With PET-MAD-S 1.6 (machine-learned potential), we obtain for Zn3Cd2S2Te3 (Cm) a unit cell volume of 540.5 Å³ and a number of formula units Z of 2. Calculations on La2Li2HfZrPt4 (C222) with SevenNet-0 (machine-learned potential) yield a unit cell volume (20 atoms) of 425.0 Å³. Calculations on ordered Sn0.5Ge0.5 (P-3m1) with LDA yield a unit cell volume of 110.9 Å³ and a number of atoms in the cell of 4. With MACE-MPA-0 (machine-learned potential), we obtain for Zr2VC (P63/mmc) a unit cell volume of 134.9 Å³, a number of atoms in the cell of 8 and a volume per atom of 16.86 Å³. Calculations on FeRuO4 (P2/c) with r²SCAN yield a unit cell volume (12 atoms) of 122.4 Å³. Calculations on CdHgZn4Se6 (P3m1) with PET-OMAD-S+D3(BJ) (machine-learned potential) yield a unit cell volume of 282.3 Å³ and a number of atoms in the cell of 12. Calculations on ScNi3Ga2 (P6_3/mmc) with r²SCAN yield a unit cell volume (12 atoms) of 160.8 Å³. With r²SCAN+D3(BJ), we obtain for Cs3Au2Br (P4/mmm) a unit cell volume (6 atoms) of 229.6 Å³. Calculations on Sn6SiO8 (F-43m) with r²SCAN+rVV10 yield a unit cell volume (Z = 4) of 1087 Å³. Calculations on ordered ZrIn0.5Ga0.5 (P4/mmm) with r²SCAN yield a unit cell volume of 81.05 Å³ and a number of atoms in the cell of 4. Calculations on HoCl2F (Immm) with r²SCAN+rVV10 yield a unit cell volume of 192.2 Å³ and a number of atoms in the cell of 8. With r²SCAN, we obtain for MnFeSi2 (P4/mmm) a unit cell volume of 41.60 Å³ and a number of atoms in the cell of 4. Calculations on santarosaite (CuB2O4) with r²SCAN yield a unit cell volume of 741.7 Å³ and a number of formula units Z of 12. Calculations on InAlSn3N4 (P3m1) with r²SCAN+rVV10 yield a unit cell volume (72 atoms) of 1331 Å³. With MACE-MPA-0+D3(BJ) (machine-learned potential), we obtain for Mg2Cu3SbO6 (R-3c) a unit cell volume (hexagonal axes) of 863.7 Å³ and a number of atoms in the cell of 72. With r²SCAN, we obtain for Pt3Be2Zn (P4/mmm) a unit cell volume (6 atoms) of 73.86 Å³ and a volume per atom of 12.31 Å³.